PBEsol run on Cu3TaSe2Te2 (Cmm2) finished: unit cell volume = 377.8 Å³, number of formula units Z = 2, volume per atom = 23.61 Å³
PBE run on B2 NiTi finished: unit cell volume (Z = 1) = 27.32 Å³, volume per atom = 13.66 Å³
r²SCAN run on ZnZrO3 (R3m) finished: unit-cell volume (hexagonal axes) = 178.5 Å³, number of formula units Z = 3, volume per atom = 11.90 Å³
r2SCAN+rVV10 run on monoclinic CdCl6Cu2Rb2 (C2/m, #12) finished: unit cell volume (22 atoms) = 572.2 Å³
SG4 run on orthorhombic CdCu4HgSn2Te8 (Amm2, #38) finished: unit cell volume = 941.0 Å³, number of atoms in the cell = 32
PBEsol run on Sr3PbSn2O9 (P-3m1) finished: unit-cell volume = 209.5 Å³, number of atoms in the cell = 15, volume per atom = 13.97 Å³
r2SCAN+SOC run on rhombohedral B2W (R-3m, #166) finished: unit cell volume (hexagonal axes, Z = 3) = 85.81 Å³, volume per atom = 9.535 Å³
MACE-MPA-0 (machine-learned potential) run on tetragonal CoRh8 (I4/mmm, #139) (remark: not the ground state) finished: unit-cell volume (Z = 2) = 250.6 Å³